Calculated properties

## CsKLi2O2 (space group Cm)
MACE-MPA-0 (machine-learned potential) results
formation energy: -1.5 eV per atom

## trigonal Ti6Ga2N (space group P-3m1)
r2SCAN+D3(BJ)-ATM results
formation energy: -0.8 eV per atom

## Ti3C2Si MAX phase
r2SCAN+SOC results
formation energy: -1.0 eV per atom

## tetragonal CaZr2Ir2 (space group I4/mmm)
PBEsol results
formation energy: -0.6 eV per atom